* orthorhombic SnGeSSe (Pmc21, orthorhombic): r2SCAN+rVV10 volume of the conventional unit cell 192.6 Å³, number of formula units Z 2
* tetragonal beryllium copper lead telluride (BeCu2PbTe4) (I-4, tetragonal): DFT (PBEsol) volume of the conventional unit cell 433.8 Å³, number of formula units Z 2
* trigonal niobium carbide (Nb3C2) (P-3m1, trigonal): r2SCAN meta-GGA volume of the conventional unit cell (5 atoms) 65.40 Å³
* tetragonal scandium indium aluminum nitride (ScInAl2N4) (I-4, tetragonal): optB88-vdW volume of the conventional unit cell 203.1 Å³, number of formula units Z 2, volume per atom 12.69 Å³
* cubic Ge5As3 (Pm-3m, cubic): DFT (PBE) volume of the conventional unit cell 160.8 Å³, number of formula units Z 1, volume per atom 20.10 Å³
* tetragonal Y2O2Te (I4/mmm, tetragonal): DFT (PBE) volume of the conventional unit cell 194.0 Å³, number of formula units Z 2
* tetragonal tin sulfide (SnS2) (P42/nmc, tetragonal): r2SCAN+D3(BJ) volume of the conventional unit cell (Z = 2) 155.3 Å³, volume per atom 25.89 Å³
* CSi3 (R3m): Tersoff (force field) volume of the conventional unit cell (hexagonal axes) 173.5 Å³, number of formula units Z 3
* orthorhombic NaNCO (Cmcm, orthorhombic): r2SCAN+D4 volume of the conventional unit cell (16 atoms) 223.7 Å³
* rhombohedral cobalt beryllium germanide (Co4Be2Ge3) (R-3m, rhombohedral): r2SCAN meta-GGA volume of the conventional unit cell (hexagonal axes, 27 atoms) 300.5 Å³, volume per atom 11.13 Å³
* rhombohedral manganese vanadium bromide (MnVBr6) (R-3, rhombohedral): r2SCAN+U+rVV10 volume of the conventional unit cell (hexagonal axes, Z = 3) 621.1 Å³, volume per atom 25.88 Å³
* orthorhombic NbNBr2 (Imm2, orthorhombic): r2SCAN+D4 volume of the conventional unit cell 196.5 Å³, number of atoms in the cell 8
* CdZn4S3Se2 (R3m): r2SCAN meta-GGA volume of the conventional unit cell (hexagonal axes) 658.6 Å³, number of formula units Z 3, volume per atom 21.95 Å³
* Zr4CoP (P4/mcc): r2SCAN meta-GGA volume of the conventional unit cell 222.6 Å³, number of formula units Z 2
* tetragonal Na-Cu-Sn compound NaCu6Sn2 (P4/mmm, tetragonal): r2SCAN meta-GGA volume of the conventional unit cell (9 atoms) 152.8 Å³, volume per atom 16.98 Å³
* TaO2F (P42/mmc): DFT (PBE) volume of the conventional unit cell 122.9 Å³, number of formula units Z 2